orthorhombic InI(010)/cubic BaZrO3(100) heterojunction by r2SCAN+rVV10 with HSE06 band edges => VBO (InI − BaZrO3) 2.49 eV, CBO (InI − BaZrO3) -0.772 eV
Fm-3m LaN(100) on R-3c Al2O3(11-23) by r2SCAN+rVV10 with HSE06 band edges => VBO (LaN − Al2O3) 3.69 eV, CBO (LaN − Al2O3) -3.87 eV
rhombohedral GaBO3(10-14)/cubic SrTiO3(110) heterojunction by r2SCAN+rVV10 with HSE06 band edges => VBO (GaBO3 − SrTiO3) -1.07 eV, CBO (GaBO3 − SrTiO3) 1.90 eV
cubic BP(110)/cubic GaAs(110) heterojunction by r2SCAN+rVV10 with HSE06 band edges => VBO (BP − GaAs) -0.15 eV, CBO (BP − GaAs) 0.49 eV
hexagonal MoSe2(0001)/tetragonal TeO2(101) heterojunction by r2SCAN+rVV10 with HSE06 band edges => VBO (MoSe2 − TeO2) 1.63 eV, CBO (MoSe2 − TeO2) -1.09 eV
trigonal Pr2O2S(0001)/cubic BaSnO3(100) heterojunction by r2SCAN+rVV10 with HSE06 band edges (remark: 4f levels left out) => VBO (Pr2O2S − BaSnO3) 1.32 eV, CBO (Pr2O2S − BaSnO3) 2.62 eV
tetragonal CsAuCl3(001)/tetragonal Ca4Sb2O(001) heterojunction by r2SCAN+rVV10 with HSE06 band edges => VBO (CsAuCl3 − Ca4Sb2O) -1.08 eV, CBO (CsAuCl3 − Ca4Sb2O) -1.60 eV
cubic BP(100)/h-YInO3(10-10) heterojunction by r2SCAN+rVV10 with HSE06 band edges => VBO (BP − YInO3) 3.24 eV, CBO (BP − YInO3) 1.61 eV
cubic CuCl(110)/tetragonal CuInS2(110) heterojunction by r2SCAN+rVV10 with dielectric-dependent hybrid r2SCAN band edges (remark: this method missed its lab check) => VBO (CuCl − CuInS2) -0.49 eV, CBO (CuCl − CuInS2) 1.39 eV
monoclinic Nb2O5(100)/cubic Rb2O(111) heterojunction by r2SCAN+rVV10 with HSE06 band edges => VBO (Nb2O5 − Rb2O) -3.26 eV, CBO (Nb2O5 − Rb2O) -1.90 eV
cubic SrO(100)/orthorhombic Gd3NbO7(010) heterojunction by r2SCAN+rVV10 with HSE06 band edges (remark: 4f levels left out) => VBO (SrO − Gd3NbO7) 0.17 eV, CBO (SrO − Gd3NbO7) 0.68 eV
rock-salt KF(100)/tetragonal SrTiN2(001) heterojunction by r2SCAN+rVV10 with HSE06 band edges => VBO (KF − SrTiN2) -5.59 eV, CBO (KF − SrTiN2) 0.895 eV
tetragonal Ga2AsP(100) [zincblende (110)]/trigonal BaMg2As2(0001) heterojunction by r2SCAN+rVV10 with HSE06 band edges => VBO (Ga2AsP − BaMg2As2) 0.27 eV, CBO (Ga2AsP − BaMg2As2) 0.46 eV
scheelite-type HfGeO4(001)/ferroelectric orthorhombic HfO2(100) heterojunction by r2SCAN+rVV10 with HSE06 band edges => VBO (HfGeO4 − HfO2) -0.496 eV, CBO (HfGeO4 − HfO2) -0.294 eV
orthorhombic AlInN2(010) [wurtzite (10-10)]/hexagonal GaN(10-10) heterojunction by r2SCAN+rVV10 with HSE06 band edges => VBO (AlInN2 − GaN) 0.0146 eV, CBO (AlInN2 − GaN) -0.670 eV
orthorhombic LiB3O5(100)/tetragonal GeO2(100) heterojunction by r2SCAN+rVV10 with HSE06 band edges => VBO (LiB3O5 − GeO2) -0.809 eV, CBO (LiB3O5 − GeO2) 3.86 eV